Calculated properties

compound; space group; functional; result
sodium iron oxide (Na5Fe4O8); P1; r2SCAN; "density 3.44 g/cm³; cohesive energy 4.40 eV/atom"
cesium thallium mercury fluoride (CsTlHgF6); P312; r²SCAN+rVV10; "density 5.58 g/cm³; energy above competing phases 69 meV/atom; cohesive energy 3.14 eV/atom"
scandium yttrium nitride (ScYN2); P4/nmm; r2SCAN; "density 5.102 g/cm³; mean distance to the nearest neighbour 2.256 Å; lattice constant a 3.349 Å; lattice constant c 9.393 Å; mean distance from the Y site to its 6 nearest neighbours 2.396 Å"
Cl4P; Cm; r²SCAN+rVV10; "density 2.07 g/cm³; energy above competing phases 41 meV/atom; cohesive energy 2.56 eV/atom"
magnesium iridium zinc boride (MgIr5Zn2B2); P4/mbm; r2SCAN; "density 14.69 g/cm³; energy above competing phases 172 meV/atom; cohesive energy 5.50 eV/atom; states at Fermi level 0.28 per eV per atom"
Cs2MnCrO4; I-4; r2SCAN; "density 4.86 g/cm³; energy above competing phases 30 meV/atom; cohesive energy 4.41 eV/atom"
CaTh2Co2 intermetallic; R-3m; r2SCAN; "density 7.51 g/cm³; cohesive energy 4.69 eV/atom"
CuZnGe; F-43m; r2SCAN; "density 7.18 g/cm³; energy above competing phases 99 meV/atom; cohesive energy 3.06 eV/atom; states at Fermi level 0.28 per eV per atom"
potassium tungsten oxide (KWO3); Pm-3m; r2SCAN; "density 7.45 g/cm³; energy above competing phases -18 meV/atom; cohesive energy 5.80 eV/atom; states at Fermi level 0.20 per eV per atom"
CFe2NdSi; Cmcm; PBE; "density 7.03 g/cm³; energy above competing phases 0 meV/atom; states at Fermi level 0.72 per eV per atom"
lithium tin antimonide (LiSnSb2); P4/mmm; r²SCAN+rVV10; "density 6.15 g/cm³; energy above competing phases 72 meV/atom; cohesive energy 2.85 eV/atom; states at Fermi level 0.39 per eV per atom"
YAuIn intermetallic; P-62m; PBE; "density 9.55 g/cm³; energy above competing phases -54 meV/atom; cohesive energy 3.96 eV/atom; states at Fermi level 0.38 per eV per atom"